* Ir8Ni (I4/mmm), +2% (110) biaxial strain: DFT-PBEsol (remark: doubtful: two programs disagree under PBEsol) optical constant k at λ = 589 nm 5.720, optical constant k at λ = 193 nm 1.916
* Li4CdN2 (C2/m), -2.4% (0001) biaxial strain: MN15-L (remark: doubtful) optical constant k at λ = 589 nm 0.426